{"compound": "CdBaTe2", "space_group": "I4/mcm, No. 140", "method": "r2SCAN+rVV10", "magnetic moment per formula unit [μB]": 0.00}
{"compound": "Ti3MgLa2Ca2O12", "space_group": "P1, No. 1", "method": "r2SCAN", "M_tot per f.u. [μ_B]": 0.00}
{"compound": "Ni3Cu2Se8", "space_group": "C2/m, No. 12", "method": "r2SCAN", "total spin moment per formula unit [μB]": 0.00}
{"compound": "AlCoRuMo", "space_group": "Pmmm, No. 47", "method": "HSE06", "remark": "another spin order may be lower", "total magnetic moment per formula unit [μB]": 1.99}
{"compound": "MoTiZr2Sb2", "space_group": "P-4m2, No. 115", "method": "PBEsol", "magnetic moment per formula unit [μB]": 0.00}
{"compound": "B2 CoFe", "space_group": "Pm-3m", "method": "LDA", "magnetic moment per formula unit [μB]": 4.31}
{"compound": "Al4Co", "space_group": "Cmmm, No. 65", "method": "MS2", "net magnetic moment [μB/formula unit]": 0.00}
{"compound": "HfVO4", "space_group": "Pc", "method": "PW91", "remark": "another spin order may be lower", "magnetic moment [μB per formula unit]": 1.00}